Formula & Space group & Case & Functional & Remark & Result \\
\hline
MgZrRu4 & F-43m & - & r²SCAN & - & frequency of the lowest Γ-point optical mode (negative values denote imaginary frequencies) 57.72 cm^-1 \\
PtCu3 & I4/mmm & - & revTPSS & - & density of states within about 0.2 eV of the Fermi energy 0.278 states/eV per atom \\
GaGeNbO6 & I-4 & - & r²SCAN & - & bulk elastic modulus 207 GPa \\
MnNiGa & P6_3/mmc & - & GGA-PBEsol & without LO-TO splitting & highest Γ-point phonon frequency 297 cm^-1 \\
Li8Be5(BO3)6 & P-1 & - & r²SCAN & - & energy above the ground-state hull 3 meV atom⁻¹; cohesion energy 5.89 eV atom⁻¹; volumetric mass density 2.41 g/cc \\
La2CoGaO6 & R-3 & - & r2SCAN+U & - & formation energy per atom -2.80 eV atom⁻¹ \\
Zn2SeS & P3m1 & electron carriers & HSE06 + spin-orbit coupling & - & (S²σ/τ)_max at T = 300 K 1.7 ×10¹⁰ W/(m K² s); (S²σ/τ)_max at T = 600 K 4.7 ×10¹⁰ W/(m K² s); (S²σ/τ)_max at T = 900 K 8.4 ×10¹⁰ W/(m K² s) \\
Cs2Ge4O9 & P6_3/m & - & r²SCAN & - & mean Bader effective charge QB of Cs 0.88 e; mean Bader effective charge QB of Ge 2.52 e; mean Bader effective charge QB of O -1.32 e \\
CdO & P63/mmc & (0001) surface, 9.5 Å film & r2SCAN+rVV10 & - & surface IP 5.48 eV \\
2H-BaCoO3 & P6_3/mmc & - & r2SCAN+U & the magnetic order is undecided & magnetization M 0.20 Bohr magnetons per atom \\
Ba2SrSi6 & P6/mmm & - & r²SCAN & - & elastic modulus c11 68.9 GPa; elastic modulus c12 63.3 GPa; elastic modulus c13 32.0 GPa; elastic modulus c33 99.6 GPa; elastic modulus c44 41.5 GPa \\
Ni7Rh & Fm-3m & - & r²SCAN & - & d ln M/d ln V 0.86; bulk modulus of elasticity 219 GPa \\
YRu3Si2 & P6/mmm & - & r²SCAN & - & bulk elastic modulus 195 GPa \\
Hf5Mn4Fe & P4/mmm & - & r²SCAN & - & elastic modulus c11 196 GPa; elastic modulus c12 58.6 GPa; elastic modulus c13 62.6 GPa; elastic modulus c33 114 GPa; elastic modulus c44 63.1 GPa; elastic modulus c66 72.7 GPa \\
Sr2LaPt & P4/nmm & (001) facet, top layer Sr, then Pt & r²SCAN & - & work function Φ 2.50 eV \\
olshanskyite (Ca2[B3O3(OH)6](OH)·3H2O) & - & - & r²SCAN & - & splitting of the top two valence bands 0.00 eV \\
Zr4C2SbTe & P-6m2 & - & r²SCAN & - & optical dielectric constant (real part, 633 nm) -1.7; imaginary permittivity ε″ at 633 nm 14 \\
Ba2OTe & P4/nmm & antisite O on the Te sublattice & r2SCAN+rVV10 with HSE06 band edges & - & number of unpaired electrons per defect of charge +1 1; number of unpaired electrons per defect of charge 0 0.00 \\
Tm3NiRhIn4 & P-6 & (21-31) facet, without spin polarization & r2SCAN+rVV10 & - & surface energy γ 1.53 J m-2 \\
orthorhombic perovskite BaPbO3(110) on top of zircon-type YVO4(110) & - & - & r2SCAN+rVV10 with HSE06 band edges & - & valence band offset ΔEv (positive if lower in the substrate) 0.929 eV; conduction band offset ΔEc (positive if lower in the substrate) -3.01 eV \\
KTi2SbO6 & C2/c & 121Sb Mössbauer spectrum & r²SCAN & - & δIS (Sb, rel. to InSb) -3.72 mm/s; quadrupole coupling eQV_zz at the Sb site 14.92 mm/s; Sb-site Vzz -34.0 ×10²¹ V/m²; EFG asymmetry parameter η at the Sb site 0.11 \\
spinel ZnIn2O4 & - & antisite In on the Zn sublattice & DD-RSH-CAM & - & (+1/0) level relative to the valence band maximum 4.15 eV; (+1/0) level's depth below the conduction band minimum 0.03 eV \\
Sc2AsS & R-3m & - & RPA@PBEsol & doubtful: it includes the strain energy of another functional's geometry & formation energy per atom -1.80 eV atom⁻¹ \\
P42/mnm SnO2(100) on R-3m Ba3V2O8(01-12) & - & - & r2SCAN+rVV10 & - & work of separation 1.00 J m-2; closest atomic contact across the interface 2.01 Å; interface dipole Δ 1.51 eV \\
Ca2MgPt3Si4 & P-4m2 & - & r²SCAN & - & energy width ΔE of the hyperbolic window 0.00 eV; mean imaginary part of the interband dielectric function from 800 to 2500 nm 29 \\
RbPb2CeCl8 & P2/m & - & r2SCAN+U & - & on-site magnetic moment m_Ce 0.99 μ_B \\
Sr5Al5Bi & P-6m2 & - & r²SCAN & - & plasmonic quality factor −ε1/ε2 at 633 nm 0.17; αs (opaque sample) 46 %; daylight transmittance of a 10 nm film 27 %; energy width ΔE of the hyperbolic window 0.00 eV; mean imaginary part of the interband dielectric function from 800 to 2500 nm 27 \\
SrCa5O6 & C2/m & Ca-site vacancy, 4g (0, 0.33, 0) & r2SCAN with HSE06 band edges & - & full width at half maximum of the emission band at 300 K for electron capture at charge -1 0.56 eV \\
B in place of Ge at the interface of GeO2 on Ge(111) & - & 1.79×10¹⁴ per cm² & HSE & energies inside the insulator are largely the cost of charging the slab; an idealized interface; this method failed its lab check & ΔE vs. main interface site (Ge site, Ge interior) 1.81 eV; substitutional site energy on the Ge site at the interface, relative to the main interface site 0.00 eV \\
Cu3AsS4 & P-43m & Au substituting for As, 1 in 4 & HSE & - & substitutional energy 2.45 eV \\
MgHTe & C2/m & - & r2SCAN+rVV10 & - & hole effective mass mh* at 11° from the (001) normal 2.1 mₑ; hole band mass in a direction inclined at 11° to [100] 2.9 mₑ; mh* along b 3.3 mₑ \\
Hf2InAl & P4/mmm & - & r²SCAN & - & DOS at EF with SOC 0.61 per eV per atom \\